cobalt germanide (Co7Ge4) [P-6m2], (10-11)-oriented surface, Co termination above Ge and 2 Co and, on the other side, Ge termination above Co by r²SCAN → average surface energy of the two slab faces 1.60 J m⁻², isotropic part of the mean tensile surface stress 0.9 N/m
(112)-oriented ordered Sr0.5Ca0.5ZnF4 surface [I-4], F termination above F and F by r²SCAN → average surface energy of the two slab faces 0.58 J m⁻², offset of occupied surface levels above the VB edge 0.79 eV, isotropic part of the mean tensile surface stress 0.8 N/m
iron nickel phosphide (FeNiP6) [C2/m], (110)-oriented surface, P termination above 2 P and, on the other side, 2 P termination above FeNiP2 by r²SCAN → average surface energy of the two slab faces 1.52 J m⁻², isotropic part of the mean tensile surface stress -0.5 N/m
calcium lanthanum selenide (CaLa2Se4) [I-42d], (001)-oriented surface, a half-occupied layer of Ca termination above 2 Se by r2SCAN+rVV10 → average surface energy of the two slab faces 0.84 J m⁻², offset of occupied surface levels above the VB edge 0.49 eV, depth of empty surface states below the conduction band minimum 0.15 eV, isotropic part of the mean tensile surface stress 0.2 N/m
(110)-oriented Cu2HgSnSe2S2 surface [C2], Hg termination above Se and, on the other side, S termination above Cu by r²SCAN → average surface energy of the two slab faces 0.50 J m⁻², isotropic part of the mean tensile surface stress 0.7 N/m
(001)-oriented Cu2HgGeSe2S2 surface [C2], a half-occupied layer of Hg termination above Se by r²SCAN → average surface energy of the two slab faces 0.39 J m⁻², isotropic part of the mean tensile surface stress 0.1 N/m
BaUO4 (barium uranate) [Pbcm], (010)-oriented surface, 2 O termination above O and, on the other side, Ba termination above 2 O by r²SCAN → average surface energy of the two slab faces 0.86 J m⁻², offset of occupied surface levels above the VB edge 0.16 eV, isotropic part of the mean tensile surface stress -0.2 N/m
(111)-oriented Heusler Co2TiAl surface [Fm-3m], Ti termination above Co and, on the other side, Co termination above Al by r²SCAN → average surface energy of the two slab faces 2.86 J m⁻², isotropic part of the mean tensile surface stress 2.1 N/m
(013)-oriented intermetallic BaMgInAl2 surface [Imm2], a half-occupied layer of Mg termination above Al by r²SCAN → average surface energy of the two slab faces 0.79 J m⁻², isotropic part of the mean tensile surface stress 0.8 N/m
LaIr3B2 [P6/mmm], (10-10) surface, ending in LaIr over B and, on the other side, ending in B over 2 Ir by r²SCAN → average surface energy of the two slab faces 2.24 J m⁻², isotropic part of the mean tensile surface stress 1.8 N/m
manganese iron boride (Mn3FeB4) [Pm], (012)-oriented surface, 2 B termination above MnFe and, on the other side, 2 B termination above 2 Mn by r²SCAN → average surface energy of the two slab faces 2.28 J m⁻², isotropic part of the mean tensile surface stress 4.0 N/m
(100)-oriented intermetallic La2Ir3PtAl4 surface [P-4m2], LaIr2Al2 termination above LaIrPtAl2 and, on the other side, LaIrPtAl2 termination above LaIr2Al2 by r²SCAN → average surface energy of the two slab faces 1.52 J m⁻², isotropic part of the mean tensile surface stress 1.9 N/m
Sr3InO [Pm-3m], (100) surface, ending in Sr2O over SrIn and, on the other side, ending in SrIn over Sr2O by r2SCAN+rVV10 → average surface energy of the two slab faces 0.73 J m⁻², isotropic part of the mean tensile surface stress 0.9 N/m
(111)-oriented intermetallic V2MoFe surface [Fm-3m], Fe termination above V and, on the other side, V termination above Mo by r²SCAN → average surface energy of the two slab faces 2.96 J m⁻², isotropic part of the mean tensile surface stress 0.6 N/m
zirconium aluminum carbide (Zr3Al3C5) [P63/mmc], (10-11)-oriented surface, C termination above Zr and, on the other side, ZrAlC termination above AlC by r²SCAN → average surface energy of the two slab faces 3.18 J m⁻², isotropic part of the mean tensile surface stress -1.1 N/m
(20-1)-oriented La4B2CI5 surface [C2/m], I (out of La2I) termination above LaI, I, La, C, C, La, I, I, LaI, La2I and I and, on the other side, I termination above 2 La (out of La2I) and I by r2SCAN+rVV10 → average surface energy of the two slab faces 0.32 J m⁻², isotropic part of the mean tensile surface stress -0.1 N/m
(100)-oriented Cr3Si-type Mo3Sn surface, Mo termination above Mo2Sn and, on the other side, Mo2Sn termination above Mo by r²SCAN → average surface energy of the two slab faces 2.31 J m⁻², isotropic part of the mean tensile surface stress 2.7 N/m
Sr3YMg4 [P4/mmm], (100) surface, ending in half a plane of Mg over Sr3Y by r²SCAN → average surface energy of the two slab faces 0.71 J m⁻², isotropic part of the mean tensile surface stress 0.4 N/m
Nb2Rh2GaSb [I-42d], (101) surface, ending in Rh over NbSb, Rh and NbGa and, on the other side, ending in NbSb over Rh and NbGa by r²SCAN → average surface energy of the two slab faces 2.10 J m⁻², isotropic part of the mean tensile surface stress 3.0 N/m
(0001)-oriented intermetallic PrPdZn surface [P-62m], Pd2Zn3 termination above Pr3Pd and, on the other side, Pr3Pd termination above Pd2Zn3 by r²SCAN → average surface energy of the two slab faces 1.19 J m⁻², isotropic part of the mean tensile surface stress 0.7 N/m
NiAs-type PtSn [P63/mmc], (0001) surface, ending in Pt over Sn and, on the other side, ending in Sn over Pt by r²SCAN → average surface energy of the two slab faces 1.74 J m⁻², isotropic part of the mean tensile surface stress 0.3 N/m
CaGa2S4 (calcium thiogallate) [Fddd], (011)-oriented surface, S termination above 3 S by r²SCAN → average surface energy of the two slab faces 0.46 J m⁻², offset of occupied surface levels above the VB edge 0.92 eV, isotropic part of the mean tensile surface stress 0.9 N/m
(10-11)-oriented intermetallic Ba2Sr3InAl5 surface [P-6m2], BaAl termination above 2 Sr and, on the other side, Al termination above Sr by r²SCAN → average surface energy of the two slab faces 0.70 J m⁻², isotropic part of the mean tensile surface stress 0.5 N/m
NbAs [I41md], (101) surface, ending in As over Nb by r²SCAN → average surface energy of the two slab faces 2.25 J m⁻², isotropic part of the mean tensile surface stress 1.7 N/m